According to MACE-MPA-0 (machine-learned potential), rock salt SnS has a volume of the conventional unit cell of 201.1 Å³ and a number of formula units Z of 4.
At the r2SCAN+rVV10 level, Rb2HgPdBr6 [I4/mmm] shows a volume of the conventional unit cell of 645.4 Å³, a number of formula units Z of 2 and a volume per atom of 32.27 Å³.
At the r2SCAN+rVV10 level, Tl2ScInTe4 [#121] shows a volume of the conventional unit cell of 526.2 Å³ and a number of atoms in the cell of 16.
According to GAM, Pb3ZnSTe3 [#38] (remark: doubtful: it relaxed to a cell whose proportions differ from the given one's by over 8%) has a volume of the conventional unit cell of 591.6 Å³ and a number of atoms in the cell of 16.
According to DFT (LDA), Hf7Si [#139] has a volume of the conventional unit cell (16 atoms) of 314.5 Å³.
According to PET-MAD-S 1.6 (machine-learned potential), WS3 [#191] has a volume of the conventional unit cell (12 atoms) of 325.4 Å³.
According to r2SCAN+SOC, Ac2AlInTe4 [Pm] has a volume of the conventional unit cell of 265.0 Å³, a number of atoms in the cell of 8 and a volume per atom of 33.12 Å³.
According to r2SCAN+rVV10, Na5O2 [#166] has a volume of the conventional unit cell (hexagonal axes) of 377.8 Å³ and a number of formula units Z of 3.